First-principles data

crystal; symmetry; theory; remark; net moment [μB/formula unit]
MgTeS3O12; No. 146; r2SCAN; -; 0.00
Ni3Rb2Te4; No. 69; PBE; -; 0.00
GaMn2W; No. 225; r2SCAN-L; -; 0.97
Pt3RhBa4Si3Sb; No. 146; r2SCAN; -; 0.00
RuCu2Ni; No. 123; PBE; another spin order may be lower; 1.68
zirconium trihydride; No. 225; PBE; -; 0.00
BeCsP; No. 12; r2SCAN; -; 0.00
KBC5; Amm2; HSE06; -; 0.00
InCu5; No. 189; r2SCAN; -; 0.00
double perovskite strontium nickel molybdate; No. 87; PBEsol+U; not the ground state; 2.0
cobalt monogermanide; No. 166; HSE06; another spin order may be lower; 1.00
Fe2Ta; No. 227; optB88-vdW; -; 2.38
ZrInNiSe3; No. 11; r2SCAN; -; 0.00
CdNiPt4; No. 123; HSE06; "doubtful; another spin order may be lower"; 1.77
Mn3Ti2O8; No. 64; r2SCAN; another spin order may be lower; 3.09
CoWTa2; No. 225; HSE06; another spin order may be lower; 1.17